Computed values

We ran r2SCAN+rVV10 on TiCuSb in Cmcm and found that its unit cell volume (Z = 4) is 200.8 Å³.

We ran CHGNet 0.3.0 (machine-learned potential) on Pb2SeTe in R-3m and found that its volume of the conventional unit cell (hexagonal axes, 12 atoms) is 392.6 Å³.

When Fe4CoPd3B4 in Amm2 is calculated with DFT-PBEsol, the unit-cell volume is 237.5 Å³ and the number of atoms in the cell is 24.

We ran r2SCAN+rVV10 on CsTiI3 in P63/mmc and found that its unit-cell volume is 388.5 Å³ and its number of formula units Z is 2.

We ran PET-MAD-S 1.6+D3(BJ) (machine-learned potential) on CdIn2GeN4 in I-42m and found that its cell volume V (16 atoms) is 227.2 Å³.

When ZrW2Si6 in C222 is calculated with PET-MAD-S 1.6 (machine-learned potential), the volume of the unit cell is 255.5 Å³, the number of atoms in the cell is 18 and the volume per atom is 14.20 Å³.

When MgPb2Zn3Se6 in P31m is calculated with DFT-r2SCAN, the volume of the conventional unit cell (12 atoms) is 335.6 Å³.

We ran DFT-PBE on BaAuIn in Pnma and found that its conventional cell volume (12 atoms) is 354.8 Å³.

When KMoSbO5 in P2_1/c is calculated with r2SCAN+rVV10, the volume of the unit cell is 546.2 Å³, the number of atoms in the cell is 32 and the volume per atom is 17.07 Å³.

When NaMgF3 in Pnma is calculated with DFT-PBEsol, the cell volume V (Z = 4) is 224.9 Å³ and the volume per atom is 11.25 Å³.

We ran r2SCAN+D3(BJ) on Nb2Te in P4/nmm and found that its unit cell volume (6 atoms) is 128.1 Å³ and its volume per atom is 21.35 Å³.

When D022-type Ni3Al is calculated with DFT-r2SCAN, the cell volume (Z = 2) is 87.98 Å³.

We ran DFT-r2SCAN on KBa3Zn3Al2Si18 in P23 and found that its unit cell volume is 1153 Å³ and its number of formula units Z is 2.

When HfTa2VC2 in Pm is calculated with r2SCAN+SOC, the conventional cell volume is 81.84 Å³ and the number of formula units Z is 1.

When Ge2S3H2 in R-3 is calculated with rev-vdW-DF2, the volume of the unit cell (hexagonal axes, 84 atoms) is 1720 Å³.

We ran DFT-r2SCAN on MnFeIr2Co2In2 in P-4m2 and found that its unit cell volume (Z = 1) is 116.7 Å³ and its volume per atom is 14.59 Å³.

When InAlAsSb in P-4m2 is calculated with DFT-r2SCAN, the cell volume (8 atoms) is 230.0 Å³.

We ran PET-MAD-S 1.6 (machine-learned potential) on Ga4Al2As5Sb in P3m1 and found that its unit cell volume (Z = 1) is 287.3 Å³.

When ThAgSbO in P4/nmm is calculated with DFT-r2SCAN, the conventional cell volume is 164.4 Å³ and the number of atoms in the cell is 8.

We ran r2SCAN+rVV10 on NaHg2AlO4 in P-421c and found that its unit cell volume (Z = 2) is 225.6 Å³.

When beta-V2O5 in P2_1/m is calculated with r2SCAN+rVV10, the unit cell volume (14 atoms) is 156.0 Å³.

When AlB3P4 in Imm2 is calculated with PBE+D3(BJ), the unit cell volume (16 atoms) is 267.5 Å³.

When Bi5O2S5 in C2/m is calculated with DFT-r2SCAN, the conventional cell volume (Z = 2) is 551.3 Å³ and the volume per atom is 22.97 Å³.

When Na2BiCu4O8 in P2_1/m is calculated with DFT-r2SCAN, the conventional cell volume (30 atoms) is 372.0 Å³.

We ran DFT-r2SCAN on Hf6CuAg5 in Cmm2 and found that its volume of the conventional unit cell is 453.7 Å³ and its number of formula units Z is 2.

When TiNbPb2As2 in P4mm is calculated with PET-OMAD-S (machine-learned potential), the volume of the conventional unit cell is 125.1 Å³ and the number of atoms in the cell is 6.

When TlBrF2 in C2/m is calculated with optB86b-vdW, the unit cell volume (Z = 4) is 346.7 Å³.

We ran vdW-DF2 on NbSeS in Pm and found that its unit cell volume (Z = 2) is 141.6 Å³.

We ran MACE-MPA-0 (machine-learned potential) on BaSrCa2O4 in Cmmm and found that its cell volume V is 274.6 Å³, its number of formula units Z is 2 and its volume per atom is 17.16 Å³.

We ran BEEF-vdW on AgB in R-3m and found that its unit cell volume (hexagonal axes) is 153.0 Å³ and its number of formula units Z is 6.

When NbWAl10 in P312 is calculated with DFT-PBE, the cell volume (Z = 1) is 191.0 Å³.

When MgTi2Au3 in P4/mmm is calculated with SevenNet-l3i5 (machine-learned potential) (remark: doubtful: it relaxed to a cell whose proportions differ from the given one's by over 8%), the cell volume is 107.2 Å³ and the number of atoms in the cell is 6.